Compound & Space group & Case & Method & Surface EA [eV] \\
\hline
HfSnS3Se(110) & Imm2 & thickness t = 5.2 Å & r2SCAN+SOC & 4.68 \\
zirconium titanate(100) & P-42_1m & thickness t = 11.8 Å & HSE06 & 4.23 \\
Sc2Se2Te(100) & Immm & thickness t = 7.8 Å & HSE06 & 3.71 \\
BiN2F3(001) & P2_1/m & top layer N, then N, from the bulk band edges & r2SCAN+rVV10 & 2.55 \\